First-principles data

## NiRh2Pt in P4mm, No. 99
r²SCAN results
magnetic moment: 0.00 μ_B/atom

## monoclinic Gd2MoO6
r²SCAN results
magnetic moment: 0.00 μ_B/atom

## PbY2O5 in Pnma, No. 62
r²SCAN results
magnetic moment: 0.00 μ_B/atom

## Sr2NiNbO6 in I4/m, No. 87
r²SCAN results
remark: the magnetic order is undecided
magnetic moment: 0.00 μ_B/atom

## RbCuO2 in Cmcm, No. 63
HSE results
magnetic moment: 0.00 μ_B/atom

## MgZn3Se4 in I-42m, No. 121
r2SCANh results
magnetic moment: 0.00 μ_B/atom

## CeAc2UN4 in P2/m
r²SCAN results
magnetic moment: 0.00 μ_B/atom

## Cd2OS in I-42d
r²SCAN results
magnetic moment: 0.00 μ_B/atom